With HSE06, we obtain for barium manganese telluride (Ba₂MnTe₃) (Pnma, no. 62) a computed smallest valence-to-conduction band separation at the same k-point of 2.09 eV.
With HSE06, we obtain for GdCd4O(BO3)3 (Cm) a computed smallest valence-to-conduction band separation at the same k-point of 3.78 eV.
Calculations on SeO₂ (P4₁2₁2, no. 92) with HSE06 yield a computed smallest valence-to-conduction band separation at the same k-point of 3.72 eV and a computed electronic band gap E_g with SOC included of 3.69 eV.
Calculations on Cs₂SrBr₃Cl (Immm, no. 71) with HSE06 yield a computed smallest valence-to-conduction band separation at the same k-point of 5.64 eV and a computed electronic band gap E_g with SOC included of 5.49 eV.